Calculated properties

r2SCAN predicts that Sr<sub>2</sub>Pt<sub>6</sub>GaB (strontium platinum gallium boride) (R-3m) has a reflectance (450 nm) of 54 %, a reflectance (550 nm) of 57 %, a reflectance (633 nm) of 59 % and a reflectance (650 nm) of 60 %.

r2SCAN+rVV10 and r2SCAN predicts that ordered Mg<sub>0.5</sub>Hg<sub>0.5</sub>Se (Cm) (remark: signs depend on the cell's orientation) has a piezoelectric strain coefficient (d11) of -6.4 pC/N, a piezoelectric strain coefficient (d12) of 4.5 pC/N, a piezoelectric strain coefficient (d13) of 2.5 pC/N, a piezoelectric strain coefficient (d15) of -8.1 pC/N, a piezoelectric strain coefficient (d24) of 11.2 pC/N and a piezoelectric strain coefficient (d26) of 7.7 pC/N.

HSE06+SOC gives electrons in RbNbB2O6 (Pmn21) a Seebeck coefficient at 600 K (doping 1e+18 per cm³) of -645 μV/K, a Seebeck coefficient at 600 K (doping 1e+19 per cm³) of -448 μV/K, a Seebeck coefficient at 600 K (doping 1e+20 per cm³) of -259 μV/K and a Seebeck coefficient at 600 K (doping 1e+21 per cm³) of -102 μV/K.

When AgGaSe2 (I-42d) is measured, the formation enthalpy is -239.4 kJ/mol (298 K, EMF). HSE06 gives AgGaSe<sub>2</sub> (silver gallium selenide) (Pmn2<sub>1</sub>) (remark: doubtful: it includes the strain energy of another functional's geometry) a formation energy of -0.49 eV/atom.

r2SCAN predicts that the Ti-Pd-Sn compound TiPdSn (P6<sub>3</sub>/mmc) has a nearest neighbours (Pd–Sn) of 2.64 Å and a nearest neighbours (Ti–Ti) of 2.94 Å.

r2SCAN gives Y<sub>2</sub>Ge<sub>3</sub> (yttrium germanide) (P4/mbm) a wavelength (dip in reflectance) of 410 nm and a reflectance (dip in reflectance) of 49 %.

r2SCAN with HSE06 band edges predicts that Sr<sub>Ga</sub> in hexagonal GaN (remark: further charges may be stable) has an emission width at 300 K (electron capture at charge 0) of 0.45 eV.

r2SCAN+SOC predicts that conduction-band electrons in In<sub>2</sub>Ag<sub>2</sub>SiS<sub>6</sub> (Cc) has a Seebeck coefficient at 300 K (doping 1e+18 per cm³) of -315 μV/K, a Seebeck coefficient at 300 K (doping 1e+19 per cm³) of -137 μV/K and a Seebeck coefficient at 300 K (doping 1e+20 per cm³) of -39 μV/K.